First-principles data

DFT-r2SCAN gives rhombohedral LaNi3 [R-3m] an E_above_hull of 7 meV atom⁻¹, an atomisation energy per atom of 4.73 eV/atom, a density of states at the Fermi level of 0.97 per eV per atom, a bare linear specific-heat coefficient γb of 9.12 mJ/(mol K²) and a ρ of 8.70 g/cc.
DFT-r2SCAN gives orthorhombic LaMg14Ni [Amm2] an E_above_hull of 118 meV atom⁻¹, an atomisation energy per atom of 1.99 eV/atom, a density of states at the Fermi level of 0.45 per eV per atom, a bare linear specific-heat coefficient γb of 17.0 mJ/(mol K²) and a ρ of 2.43 g/cc.
r2SCAN+rVV10 gives rhombohedral Bi2Mg3 [R-3c] an E_above_hull of 38 meV atom⁻¹, an atomisation energy per atom of 2.38 eV/atom, a density of states at the Fermi level of 0.016 per eV per atom, a bare linear specific-heat coefficient γb of 0.20 mJ/(mol K²), a ρ of 5.72 g/cc and a formation energy per atom including spin-orbit coupling of -0.248 eV/atom. Experimentally, Bi2Mg3 (P-3m1) has a formation enthalpy of -36.5 kcal/mol. Experimentally, Bi2Mg3 (hexagonal, P-3m1) has a density of 5.94 g/cm³.
DFT-r2SCAN gives tetragonal InRuScY [P4mm] an E_above_hull of 20 meV atom⁻¹, an atomisation energy per atom of 4.80 eV/atom, a density of states at the Fermi level of 0.39 per eV per atom, a bare linear specific-heat coefficient γb of 3.64 mJ/(mol K²) and a ρ of 6.84 g/cc.
DFT-r2SCAN gives rhombohedral Au4CuSrZn2 [R-3m] an E_above_hull of 95 meV atom⁻¹, an atomisation energy per atom of 3.14 eV/atom, a density of states at the Fermi level of 0.32 per eV per atom, a bare linear specific-heat coefficient γb of 6.08 mJ/(mol K²), a ρ of 11.57 g/cc and a formation energy per atom including spin-orbit coupling of -0.360 eV/atom.
DFT-r2SCAN predicts that orthorhombic LaNiZn3 [Cmcm] has an E_above_hull of 50 meV atom⁻¹, an atomisation energy per atom of 2.93 eV/atom, a density of states at the Fermi level of 0.56 per eV per atom, a bare linear specific-heat coefficient γb of 6.60 mJ/(mol K²) and a ρ of 7.20 g/cc.
r2SCAN+U gives tetragonal Ba3Fe2O7 [I4/mmm] an E_above_hull of 19 meV atom⁻¹, a density of states at the Fermi level of 0.18 per eV per atom, a bare linear specific-heat coefficient γb of 5.0 mJ/(mol K²) and a ρ of 6.31 g/cc.
DFT-r2SCAN predicts that hexagonal B6Ti2Zr [P6/mmm] has an E_above_hull of 39 meV atom⁻¹, an atomisation energy per atom of 6.86 eV/atom, a density of states at the Fermi level of 0.11 per eV per atom, a bare linear specific-heat coefficient γb of 2.34 mJ/(mol K²) and a ρ of 5.07 g/cc.
DFT-r2SCAN gives orthorhombic BiFe2Y6 [Immm] an E_above_hull of 88 meV atom⁻¹, an atomisation energy per atom of 4.22 eV/atom, a density of states at the Fermi level of 0.63 per eV per atom, a bare linear specific-heat coefficient γb of 13.32 mJ/(mol K²), a ρ of 5.82 g/cc and a formation energy per atom including spin-orbit coupling of -0.174 eV/atom.
DFT-r2SCAN gives trigonal Cu2P2Sn [P-3m1] an E_above_hull of 115 meV atom⁻¹, an atomisation energy per atom of 3.57 eV/atom, a density of states at the Fermi level of 0.42 per eV per atom, a bare linear specific-heat coefficient γb of 4.95 mJ/(mol K²), a ρ of 6.09 g/cc and a formation energy per atom including spin-orbit coupling of -0.004 eV/atom.
DFT-r2SCAN gives tetragonal HfNSc2Zn [P4/mmm] an E_above_hull of 49 meV atom⁻¹, an atomisation energy per atom of 5.15 eV/atom, a density of states at the Fermi level of 0.37 per eV per atom, a bare linear specific-heat coefficient γb of 4.30 mJ/(mol K²), a ρ of 6.93 g/cc and a formation energy per atom including spin-orbit coupling of -1.017 eV/atom.
DFT-r2SCAN gives orthorhombic Rh5Sc [Cmmm] an E_above_hull of 58 meV atom⁻¹, an atomisation energy per atom of 5.61 eV/atom, a density of states at the Fermi level of 1.11 per eV per atom, a bare linear specific-heat coefficient γb of 15.72 mJ/(mol K²) and a ρ of 10.69 g/cc.
DFT-r2SCAN gives Ta5Nb6Au [Immm] an E_above_hull of 31 meV atom⁻¹, an atomisation energy per atom of 6.85 eV/atom, a density of states at the Fermi level of 0.90 per eV per atom, a bare linear specific-heat coefficient γb of 25.4 mJ/(mol K²), a ρ of 12.82 g/cc and a formation energy per atom including spin-orbit coupling of -0.041 eV/atom.
DFT-r2SCAN predicts that MnIr5Zn2B2 [P4/mbm] has an E_above_hull of 73 meV atom⁻¹, an atomisation energy per atom of 5.69 eV/atom, a density of states at the Fermi level of 0.28 per eV per atom, a bare linear specific-heat coefficient γb of 6.7 mJ/(mol K²), a ρ of 15.33 g/cc and a formation energy per atom including spin-orbit coupling of -0.254 eV/atom.
DFT-r2SCAN predicts that hexagonal Co2P4RuW [P-6m2] has an E_above_hull of 73 meV atom⁻¹, an atomisation energy per atom of 5.13 eV/atom, a density of states at the Fermi level of 0.40 per eV per atom, a bare linear specific-heat coefficient γb of 7.44 mJ/(mol K²), a ρ of 8.45 g/cc and a formation energy per atom including spin-orbit coupling of -0.460 eV/atom.
DFT-r2SCAN predicts that orthorhombic Ga4PtRhSr2 [Amm2] has an E_above_hull of 41 meV atom⁻¹, an atomisation energy per atom of 3.99 eV/atom, a density of states at the Fermi level of 0.46 per eV per atom, a bare linear specific-heat coefficient γb of 8.56 mJ/(mol K²), a ρ of 7.26 g/cc and a formation energy per atom including spin-orbit coupling of -0.723 eV/atom.
DFT-r2SCAN predicts that Nb4Cr2Si5 [Ibam] has an E_above_hull of 21 meV atom⁻¹, an atomisation energy per atom of 5.62 eV/atom, a density of states at the Fermi level of 0.56 per eV per atom, a bare linear specific-heat coefficient γb of 14.6 mJ/(mol K²) and a ρ of 6.42 g/cc. As measured, it has a density of 6.41 g/cm³ (Si5V6 type, X-ray density, X-ray diffraction).
DFT-r2SCAN predicts that hexagonal Al2Hf3Pd3 [P63/mcm] has an E_above_hull of 5 meV atom⁻¹, an atomisation energy per atom of 5.56 eV/atom, a density of states at the Fermi level of 0.50 per eV per atom, a bare linear specific-heat coefficient γb of 9.44 mJ/(mol K²), a ρ of 10.83 g/cc and a formation energy per atom including spin-orbit coupling of -0.743 eV/atom.
DFT-r2SCAN predicts that U4Al7Si5 [I4/mmm] has an E_above_hull of 3 meV atom⁻¹, an atomisation energy per atom of 4.71 eV/atom, a density of states at the Fermi level of 0.61 per eV per atom, a bare linear specific-heat coefficient γb of 23.2 mJ/(mol K²), a ρ of 7.27 g/cc and a formation energy per atom including spin-orbit coupling of -0.332 eV/atom.
DFT-r2SCAN gives cubic Ag2InMg [Fm-3m] an E_above_hull of 0.0 meV atom⁻¹, an atomisation energy per atom of 2.62 eV/atom, a density of states at the Fermi level of 0.20 per eV per atom, a bare linear specific-heat coefficient γb of 1.84 mJ/(mol K²) and a ρ of 7.87 g/cc.
DFT-r2SCAN predicts that monoclinic GeLa3Pt3 [C2/m] has an E_above_hull of 86 meV atom⁻¹, an atomisation energy per atom of 5.83 eV/atom, a density of states at the Fermi level of 0.73 per eV per atom, a bare linear specific-heat coefficient γb of 11.97 mJ/(mol K²), a ρ of 10.62 g/cc and a formation energy per atom including spin-orbit coupling of -1.135 eV/atom.
DFT-r2SCAN gives tetragonal Al3Ca2GaPd4 [P-4m2] an E_above_hull of 50 meV atom⁻¹, an atomisation energy per atom of 4.21 eV/atom, a density of states at the Fermi level of 0.43 per eV per atom, a bare linear specific-heat coefficient γb of 10.2 mJ/(mol K²) and a ρ of 5.77 g/cc.
DFT-r2SCAN gives YPd5Al [P4/mmm] an E_above_hull of 75 meV atom⁻¹, an atomisation energy per atom of 4.81 eV/atom, a density of states at the Fermi level of 0.28 per eV per atom, a bare linear specific-heat coefficient γb of 4.55 mJ/(mol K²) and a ρ of 9.17 g/cc.
DFT-r2SCAN gives Pu3Zn22 [I41/amd] an E_above_hull of 0.0 meV atom⁻¹, an atomisation energy per atom of 1.92 eV/atom, a density of states at the Fermi level of 0.45 per eV per atom, a bare linear specific-heat coefficient γb of 26.8 mJ/(mol K²) and a ρ of 9.01 g/cc. Experimentally, it has a density of 8.71 g/cm³ (X-ray density, X-ray diffraction).
DFT-r2SCAN predicts that rhombohedral Mn3Na4NbS8 [R-3m] has an E_above_hull of 29 meV atom⁻¹, an atomisation energy per atom of 3.95 eV/atom, a density of states at the Fermi level of 0.37 per eV per atom, a bare linear specific-heat coefficient γb of 13.8 mJ/(mol K²) and a ρ of 3.29 g/cc.
DFT-r2SCAN predicts that trigonal Au2CaP2Sr [P-3m1] has an E_above_hull of 0.0 meV atom⁻¹, an atomisation energy per atom of 3.95 eV/atom, a density of states at the Fermi level of 0.05 per eV per atom, a bare linear specific-heat coefficient γb of 0.66 mJ/(mol K²), a ρ of 7.37 g/cc and a formation energy per atom including spin-orbit coupling of -1.045 eV/atom.
DFT-r2SCAN gives tetragonal Ir8Ni [I4/mmm] an E_above_hull of 33 meV atom⁻¹, an atomisation energy per atom of 6.82 eV/atom, a density of states at the Fermi level of 1.06 per eV per atom, a bare linear specific-heat coefficient γb of 22.59 mJ/(mol K²), a ρ of 21.23 g/cc and a formation energy per atom including spin-orbit coupling of 0.019 eV/atom.
DFT-r2SCAN gives Co3Pt2 [Fdd2] an E_above_hull of 98 meV atom⁻¹, an atomisation energy per atom of 5.14 eV/atom, a density of states at the Fermi level of 0.78 per eV per atom, a bare linear specific-heat coefficient γb of 9.25 mJ/(mol K²), a ρ of 14.51 g/cc and a formation energy per atom including spin-orbit coupling of -0.021 eV/atom.
DFT-r2SCAN gives tetragonal AlLa6Sn [P4/mmm] an E_above_hull of 19 meV atom⁻¹, an atomisation energy per atom of 4.19 eV/atom, a density of states at the Fermi level of 1.22 per eV per atom, a bare linear specific-heat coefficient γb of 22.96 mJ/(mol K²), a ρ of 6.41 g/cc and a formation energy per atom including spin-orbit coupling of -0.388 eV/atom.
r2SCAN+rVV10 gives monoclinic CrSc2Te6Tl3 [C2/m] an E_above_hull of 23 meV atom⁻¹, an atomisation energy per atom of 3.69 eV/atom, a density of states at the Fermi level of 0.11 per eV per atom, a bare linear specific-heat coefficient γb of 3.1 mJ/(mol K²), a ρ of 6.97 g/cc and a formation energy per atom including spin-orbit coupling of -0.804 eV/atom.
DFT-r2SCAN gives trigonal AsHfSbTi [P-3m1] an E_above_hull of 4 meV atom⁻¹, an atomisation energy per atom of 5.00 eV/atom, a density of states at the Fermi level of 0.32 per eV per atom, a bare linear specific-heat coefficient γb of 3.08 mJ/(mol K²), a ρ of 8.60 g/cc and a formation energy per atom including spin-orbit coupling of -0.882 eV/atom.
DFT-r2SCAN gives Sc2Au3In [P-3m1] an E_above_hull of 53 meV atom⁻¹, an atomisation energy per atom of 4.21 eV/atom, a density of states at the Fermi level of 0.53 per eV per atom, a bare linear specific-heat coefficient γb of 7.50 mJ/(mol K²), a ρ of 11.39 g/cc and a formation energy per atom including spin-orbit coupling of -0.777 eV/atom.